Calculated properties

* ordered Hf0.5Zr0.5O2 in Pc, no. 7, complex formed by W replacing Hf and an O monovacancy, alloy in an ordered configuration: HSE06 E_bind for W_Hf^+2 + V_O^+2 → (W_Hf–V_O)^+4 (> 0 is attractive) 0.18 eV, E_bind for W_Hf^+1 + V_O^+2 → (W_Hf–V_O)^+3 (> 0 is attractive) 0.25 eV, E_bind for W_Hf^0 + V_O^+2 → (W_Hf–V_O)^+2 (> 0 is attractive) 0.44 eV, E_bind for W_Hf^0 + V_O^+1 → (W_Hf–V_O)^+1 (> 0 is attractive) 0.79 eV, E_bind for W_Hf^0 + V_O^0 → (W_Hf–V_O)^0 (> 0 is attractive) 0.87 eV, E_bind for W_Hf^-2 + V_O^0 → (W_Hf–V_O)^-2 (> 0 is attractive) 1.53 eV
* Rh3In2S2 in R-3m, no. 166: r2SCAN Vzz(Rh) -0.89 ×10²¹ V/m², (Vxx − Vyy)/Vzz at the Rh site 0.70, Vzz(S) -3.90 ×10²¹ V/m², (Vxx − Vyy)/Vzz at the S site 0.00, abs(CQ) for S 6.54 MHz, highest pure quadrupole resonance frequency of sulfur 3.27 MHz
* CsHgTlCl6 in P312, no. 149, uniaxial [11-20] strain of +1%: PET-MAD-S 1.6 (machine-learned potential) average volume per atom 35.5 Å3/atom
* α-ZrSi in Pnma: MS-PBEl (remark: doubtful: it includes the strain energy of another functional's geometry) formation enthalpy -0.91 eV atom⁻¹ [measured: formation enthalpy -37 kcal/mol (FeB type, 298 K)]
* Mg2CdPt3Zn2 in Immm, no. 71: HSE06 theoretical E_gap 0.00 eV
* NaNbO2F2 in P2_1/c, no. 14, mobile electrons: HSE06 + SOC S at carrier concentration 1e+18 cm⁻³ and T = 900 K -814 μV K⁻¹, S at carrier concentration 1e+19 cm⁻³ and T = 900 K -615 μV K⁻¹, S at carrier concentration 1e+20 cm⁻³ and T = 900 K -417 μV K⁻¹, S at carrier concentration 1e+21 cm⁻³ and T = 900 K -217 μV K⁻¹
* Ge2W9O27 in Cm, no. 8: r2SCAN+U magnetisation μ0M 0.003 T, electron spin polarisation at εF 3 %
* double perovskite La2CoIrO6, (11-3) surface plane, terminated by O over 3 O: r2SCAN isotropic surface stress f (tensile positive) 1.3 N/m
* TiNbC in P3m1, no. 156: r2SCAN electron occupation of the 3d subshell per titanium atom 2.8, mean energy of the filled titanium 3d states measured from the Fermi level -2.07 eV, electron occupation of the 4d subshell per niobium atom 4.1, mean energy of the filled niobium 4d states measured from the Fermi level -2.48 eV, electron occupation of the 2p subshell per carbon atom 3.3, mean energy of the filled carbon 2p states measured from the Fermi level -3.84 eV
* pyrochlore bismuth iridate: r2SCAN (remark: has imaginary modes) lowest phonon frequency ω_min (imaginary shown as negative) -15 cm⁻¹
* KPa2O5F in P4/mmm, no. 123: r2SCAN valence-band hole effective mass within the ab plane 0.65 mₑ, hole effective mass along c 4.8 mₑ
* Ag4AlSn in P4/mmm, no. 123: r2SCAN (remark: metallic, and in good metals electrons carry most of the heat) ratio of bulk modulus to shear modulus 5.57, longitudinal speed of sound 3.55 km s⁻¹, transverse acoustic velocity 1.35 km s⁻¹, average sound speed v_avg 1.53 km s⁻¹, Debye temperature (ΘD) 173 K, κ_min 0.50 W/m-K
* amorphous Ta0.67Nb0.24La0.09O2.41: r2SCAN with HSE06's shift (remark: a learned potential made the glass) theoretical Tauc bandgap Eg 4.397 eV, n (λ = 633 nm) 2.176
* Na2VBr2Cl2 in Cmmm, no. 65: r2SCAN+U+rVV10 MFA critical temperature Tc 24 K, paramagnetic Curie temperature θp -28 K, energy width of the spin-wave spectrum 3.9 meV, largest spin-wave velocity 2.2 km s⁻¹
* KCNSe in P2_1/c, no. 14, (010) surface plane, film thickness 3.7 Å: LDA (remark: doubtful: it includes the strain energy of another functional's geometry) surface energy γ 0.16 J/m^2
* CoPt4Cu2 in Cmmm, no. 65: r2SCAN Vzz(Co) -5.46 ×10²¹ V/m², abs(CQ) for Co 55.5 MHz, highest pure quadrupole resonance frequency of cobalt 11.6 MHz, Vzz(Cu) 1.86 ×10²¹ V/m², (Vxx − Vyy)/Vzz at the Cu site 0.28
* LiNbO3-type magnesium titanate, Ti monovacancy, defect formation energy minimized over growth conditions: r2SCAN with HSE06 band edges (remark: further charges may be stable) E_form (EF at midgap) 4.34 eV
* ScHfSn in P6_3/mmc, no. 194: PBEsol shear modulus of elasticity 48 GPa, modulus of elasticity in tension 125 GPa
* KLaZrSnO6 in P-42c: PBEsol energy relative to the ordered I-4 structure 8.742 meV/atom
* Y5Sc4Mg in P2/m, no. 10: r2SCAN net magnetization 0.53 Bohr magnetons per atom
* RhZn2In in I-4m2: r2SCAN interband contribution to ε2 at 3 eV 19, interband contribution to ε2 at 5 eV 13
* RbAsBrF3 in P-1, no. 2: r2SCAN energy above the convex hull 0.0 meV/atom, cohesive energy Ec 3.48 eV atom⁻¹, crystallographic density Dx 3.74 g/cm^3
* Rh2CuSn4 in R-3m, no. 166: r2SCAN average volume per atom 20.0 Å3/atom
* Zr2RuPdSb2 in I-42d, no. 122: HSE06 + SOC S (undoped, τ ∝ 1/DOS, 600 K) -114 μV K⁻¹, S (undoped, τ ∝ 1/DOS, 900 K) -241 μV K⁻¹